Compound	Space group	System	Theory	Remark	Result
Eu₃As₂S₈ (101̄1)	R3̄c, No. 167	S termination above As	r²SCAN+rVV10	-	electron work function 4.59 eV
Cr₂GaC	P6₃/mmc, No. 194	-	r2SCAN meta-GGA	-	shear modulus μ 95 GPa; E 234 GPa
Pd₃Ag₂Ga	Cmmm, No. 65	-	r2SCAN meta-GGA	-	worst-axis ρ0λ 19.1 ×10⁻¹⁶ Ω m²
TaSe₃ (101̄) on top of As₂Te₃ (100)	-	-	r²SCAN+rVV10	-	shortest nearest-neighbor distance across the interface 3.45 Å; dipole-induced potential shift at the interface 0.274 eV
In3UBr6	P21/c	-	r²SCAN+U	-	dNN(U–Br) 2.92 Å; dNN(In–Br) 3.17 Å
(C₆H₁₀N₂)(ClO₄)₂	P1̄, No. 2	-	r²SCAN+rVV10	-	magnitude of CQ(Cl) 0.697 MHz; highest pure quadrupole resonance frequency of chlorine 0.361 MHz
CsBaHgF₆	Imma, No. 74	-	r²SCAN shifted to the HSE06 gap	-	na(589 nm) 1.97; refractive index at 589 nm for light polarized along b 1.49; refractive index at 589 nm for light polarized along c 2.12
ZrCuZn₃	P2₁/m, No. 11	-	r2SCAN meta-GGA	-	average QTAIM charge of Zr 1.43 e; average QTAIM charge of Cu -0.34 e; average QTAIM charge of Zn -0.36 e
In (101) on orthorhombic perovskite-type NaTaO₃ (010)	-	-	r²SCAN+rVV10	-	equilibrium interface separation deq 2.34 Å
HgBe4Se5	Cmc21	-	r²SCAN+rVV10	-	E_f -0.76 eV/atom
La2Ni5B4	C2/m	-	r2SCAN meta-GGA	-	shear modulus μ 69.0 GPa; E 179 GPa; Poisson's ratio ν 0.30; density ρ 7.34 g/cm³; bulk modulus of elasticity 146 GPa; universal elastic anisotropy index 0.68
InGaSiF6	P3m1	-	r2SCAN meta-GGA	-	E(VB) − E(VB−1) 0.27 eV
NiCm₆Si₂S₁₄	P3, No. 143	-	r2SCAN meta-GGA	-	spacing between the uppermost valence band and the next one of like spin 0.00 eV
CaSc₂MgAu₄	R3̄m, No. 166	-	r2SCAN meta-GGA	-	intraband plasma frequency 4.30 eV; RMS Fermi velocity 5.05 ×10⁵ m/s; ρ0λ product 14.6 ×10⁻¹⁶ Ω m²; min. plasma freq. 4.24 eV; maximum plasma frequency 4.40 eV; resistivity–mean free path product along the best axis 14.5 ×10⁻¹⁶ Ω m²
Ag₄Cu (101)	P4/nmm, No. 129	11.3 Å thin film	GAM	doubtful: it includes the strain energy of another functional's geometry	surface energy σ 0.80 J/m^2
Y₂WCrSi₂C	Cm, No. 8	-	r2SCAN meta-GGA	-	dNN(Cr–C) 1.90 Å; dNN(W–C) 2.01 Å; dNN(Cr–Si) 2.46 Å; Si–Si nearest-neighbor distance 2.49 Å; dNN(Y–C) 2.57 Å
MgZrPt	Pnma, No. 62	-	r2SCAN meta-GGA	-	number of 4d electrons per zirconium atom in filled states 3.3; occupied Zr 4d band center relative to the Fermi level -2.46 eV; number of 5d electrons per platinum atom in filled states 9.0; occupied Pt 5d band center relative to the Fermi level -3.93 eV
CeMgPa₂O₈	I4̄m2, No. 119	-	r2SCAN meta-GGA	-	bulk modulus B 196 GPa
Hf₂V₃Ru	P6₃/mmc, No. 194	-	r2SCAN meta-GGA	-	imaginary dielectric function ε2 (interband only) at 0.5 eV 68; imaginary dielectric function ε2 (interband only) at 0.75 eV 56; imaginary dielectric function ε2 (interband only) at 1 eV 62; imaginary dielectric function ε2 (interband only) at 1.25 eV 52; imaginary dielectric function ε2 (interband only) at 1.5 eV 47; imaginary dielectric function ε2 (interband only) at 2 eV 26
CaAg2SnBr6	R-3	-	HSE06 hybrid DFT	-	computed electronic band gap 3.70 eV
Ti₃MnRu₂	P4/mmm, No. 123	-	r²SCAN+SOC	-	orbital magnetic moment of ruthenium with spins along c 0.005 Bohr magnetons; Ru orbital moment for magnetization along the a axis 0.004 Bohr magnetons
KLi₄AlO₄	P2₁/c, No. 14	-	r2SCAN meta-GGA	-	conduction-band effective mass at 6° from the c axis 0.60 m_0; effective electron mass m*e (⊥ to that direction) 0.55 m_0
ThIr₃B₂	P6/mmm, No. 191	-	r2SCAN meta-GGA	-	stiffness matrix element C11 503 GPa; stiffness matrix element C12 139 GPa; stiffness matrix element C13 196 GPa; stiffness matrix element C33 364 GPa; stiffness matrix element C44 122 GPa
K₂Zn(H₂P₂O₇)₂·2H₂O	P1̄, No. 2	Nd substitutional on Zn (Nd(Zn)), at the allowed chemical potentials that minimize its formation energy	r²SCAN with HSE06 band edges	-	formation energy with the Fermi level at midgap 2.31 eV